DFT results

NaFe2OsO6 (space group R3) / r²SCAN+rVV10 / max. atomic moment 3.82 μB / μ<sub>0M</sub> 0.77 T / magnetic energy difference ΔE = E<sub>other</sub> − E<sub>FM</sub> (lowest-energy other order) 3 meV per magnetic atom
cubic cadmium(II) sulfide (space group F-43m), +1.2% uniaxial strain along [111] / HSE06@PBE / calculated band gap 1.99 eV; vs observed: unstrained CdS (sphalerite, F-43m): band gap = 2.42 eV (298 K)
Pb2HgS2I2 (space group C2/m) / r²SCAN+rVV10 / net magnetic moment μ 0.00 μB/atom
HfZrO<sub>4</sub> (hafnium zirconate) (space group P-4m2) / GGA-PBE / calculated largest gap near E<sub>F</sub> 4.261 eV / calculated E<sub>gap</sub> (HOMO-LUMO) 4.261 eV